Calculated properties

yttrium iridium selenide (Y$_{2}$IrSe$_{5}$) in #12; r2SCAN+rVV10; net magnetic moment μ: 0.00 μ_B/atom